Formula	Symmetry	Theory	Remark	Magnetic moment per formula unit [μB]
La₂O(CN₂)₂	C2/c	r²SCAN+rVV10	-	0.00
Zn₂(TeO₃)Cl₂	Pccn	r²SCAN+rVV10	-	0.00
Ti₂GeWN₆	P2₁/c	r²SCAN	-	0.00
CoNi₅Ga₆	Immm	r²SCAN	-	0.00
Pd₄₈BP₁₅	Cm	GGA-PBEsol	-	0.00
Cs₂Pb₂S₃	Cm	r²SCAN	-	0.00
Mn₃Ge	Pm-3n	GGA-PBEsol	other calculations of this phase find no net moment	2.22
GdFeSi	P4/nmm	r²SCAN	-	5.39
HfVSe4	Pc	HSE	another spin order may be lower	1.01
Cr₂CoIr₈	C2/m	r²SCAN	-	0.00
TaNbFe4	F-43m	r²SCAN	-	8.68
Ba₂VH₆	Fm-3m	r²SCAN	-	0.00
CaRhCoP2	I-4m2	r²SCAN	other calculations of this phase find no net moment	1.22
Na₂V₆C₁₁	Fmmm	r²SCAN	-	0.00
ε-tetramanganese nitride	-	r²SCAN	-	5.8
ScMn₂Sn₂	I4/mmm	r²SCAN	-	7.68